DFT results

Within DFT-PBEsol, CsNb₆S₈ (P-6, hexagonal) is found to have a total magnetic moment of 0.00 μB/formula unit.
BaCaMn₄Bi₄ (Pm, monoclinic) was studied in DFT-r2SCAN (remark: not the ground state), where its total magnetic moment per formula unit equals 16.98 μB.
Within DFT-PBE, TiNbO₄ (P-4m2, tetragonal) (remark: another spin order may be lower) is found to have a net moment of 0.92 μB per formula unit.
mercury titanate (HgTiO₃) (R-3c, rhombohedral) was studied in DFT (LDA), where its net magnetic moment per formula unit equals 0.00 μB.